Computed values

| Compound | Space group | Method | Result |
|---|---|---|---|
| spinel cobalt rhodite | - | r2SCAN+U | unit cell volume 620.5 Å³; number of atoms in the cell 56 |
| LiSrN | P42/mmc | r2SCAN+rVV10 | unit cell volume 107.1 Å³; number of formula units Z 2 |
| Ta2TiC3 | C2/m, no. 12 | CHGNet 0.3.0 (machine-learned potential) | unit cell volume 262.9 Å³; number of atoms in the cell 24; volume per atom 10.95 Å³ |
| SnSiGe2 | Cm, no. 8 | MACE-MPA-0 (machine-learned potential) | unit cell volume 202.1 Å³; number of formula units Z 2 |
| MgBeZn2Te4 | R3m, no. 160 | DFT-PBEsol | unit cell volume (hexagonal axes, Z = 3) 664.2 Å³; volume per atom 27.68 Å³ |
| Zr2MoRh | Fm-3m | PET-MAD-S 1.6 (machine-learned potential) | unit cell volume 289.2 Å³; number of formula units Z 4 |
| Sr2PdCuAs2 | P-6m2, no. 187 | WC | unit cell volume (6 atoms) 135.8 Å³ |
| C5H4Br2OS2 | C2/c | HSE06+D3(BJ) | unit cell volume 831.2 Å³; number of atoms in the cell 56; volume per atom 14.84 Å³ |
| In2TeS | Fmmm, no. 69 | rSCAN | unit cell volume 966.6 Å³; number of formula units Z 8 |
| Ta4Nb3Co6 | R-3m, no. 166 | DFT-r2SCAN | unit cell volume (hexagonal axes) 556.5 Å³; number of formula units Z 3; volume per atom 14.27 Å³ |
| Tl2In2TeSe3 | Fmm2, no. 42 | r2SCAN+rVV10 | unit cell volume 934.7 Å³; number of formula units Z 4 |
| SmCuO3 | Pm-3m, no. 221 | SevenNet-0 (machine-learned potential) | unit cell volume 55.38 Å³; number of formula units Z 1 |
| Ba2ScO3Cl | P4/nmm, no. 129 | DFT-r2SCAN | unit cell volume 262.7 Å³; number of formula units Z 2 |
| HfPdTe4 | P-3m1 | rev-vdW-DF2 | unit cell volume 165.8 Å³; number of atoms in the cell 6 |
| ZrAsP | P4/nmm, no. 129 | DFT-PBEsol | unit cell volume (Z = 2) 103.7 Å³ |
| Mn2Ni6H | Fm-3m, no. 225 | DFT-r2SCAN | unit cell volume 365.8 Å³; number of atoms in the cell 36 |
| Pb3CdSe4 | R-3m, no. 166 | DFT-r2SCAN | unit cell volume (hexagonal axes, Z = 3) 665.2 Å³ |
| Be2GePbP4 | I-4 | MACE-MPA-0 (machine-learned potential) | unit cell volume (16 atoms) 310.5 Å³ |
| TaMo5 | P-1, no. 2 | r2SCAN+SOC | unit cell volume (6 atoms) 95.86 Å³ |
| molybdenum dinitride (MoN2) | P63/mmc, no. 194 | DFT-r2SCAN | unit cell volume (Z = 2) 56.86 Å³ |
| PbGaAlS4 | P4/nbm, no. 125 | vdW-DF3-opt1 | unit cell volume (Z = 2) 319.3 Å³; volume per atom 22.81 Å³ |
| Cd3Hg2Se5 | I-4m2, no. 119 | DFT-HSE06 | unit cell volume 583.7 Å³; number of formula units Z 2 |
| rock salt rubidium bromide | Fm-3m, no. 225 | DFT-PBE | unit cell volume (8 atoms) 345.7 Å³ |
| La2NiPuO8 | P-1 | r2SCAN+U | unit cell volume (Z = 1) 170.2 Å³ |